{"compound": "lithium metaaluminate", "space_group": "R3m", "method": "PBEsol", "cell volume V (hexagonal axes) [Å³]": 105.9, "number of atoms in the cell": 12}
{"compound": "Heusler Co2FeSi", "method": "PBE", "volume of the conventional unit cell (Z = 4) [Å³]": 178.9}
{"compound": "Ba3GaN3", "space_group": "P63/m", "method": "r2SCAN", "conventional cell volume (Z = 2) [Å³]": 320.5, "volume per atom [Å³]": 22.89}
{"compound": "potassium hexabromoselenate", "space_group": "Fm-3m", "method": "r2SCAN", "unit cell volume [Å³]": 1155, "number of formula units Z": 4}
{"compound": "Ti2GeO6", "space_group": "P42/mnm", "method": "PBEsol", "unit cell volume (Z = 2) [Å³]": 181.0, "volume per atom [Å³]": 10.05}
{"compound": "YSc2N3", "space_group": "P-3m1", "method": "MACE-MPA-0 (machine-learned potential)", "unit cell volume [Å³]": 75.75, "number of formula units Z": 1}
{"compound": "Rh2O3(II)-type aluminium oxide", "method": "r2SCAN", "volume of the unit cell (20 atoms) [Å³]": 166.3}
{"compound": "BaAgSn", "space_group": "P4/nmm", "method": "HSE06", "volume of the unit cell [Å³]": 191.9, "number of formula units Z": 2}
{"compound": "GaCrMoTe4", "space_group": "P21/m", "method": "r2SCAN+rVV10", "cell volume V [Å³]": 730.8, "number of atoms in the cell": 28, "volume per atom [Å³]": 26.10}
{"compound": "NaBe4N3", "space_group": "P4/mmm", "method": "r2SCAN", "unit cell volume [Å³]": 65.52, "number of atoms in the cell": 8}
{"compound": "dimolybdenum nitride", "space_group": "R-3m", "method": "HSE06", "conventional cell volume (hexagonal axes, 9 atoms) [Å³]": 105.4}
{"compound": "Ta14MoW", "space_group": "Cmmm", "method": "SevenNet-l3i5 (machine-learned potential)", "unit cell volume (32 atoms) [Å³]": 577.7, "volume per atom [Å³]": 18.05}
{"compound": "CrB-type yttrium monosilicide", "method": "PBEsol", "unit cell volume (8 atoms) [Å³]": 168.5}
{"compound": "Cu3Au-type Pt3In", "method": "PBEsol", "cell volume V [Å³]": 63.66, "number of formula units Z": 1}
{"compound": "MgPtIn", "space_group": "F-43m", "method": "PBEsol", "volume of the unit cell (12 atoms) [Å³]": 249.7}
{"compound": "BaSr2Nb3O9", "space_group": "P-3m1", "method": "r2SCAN", "cell volume V (15 atoms) [Å³]": 200.6}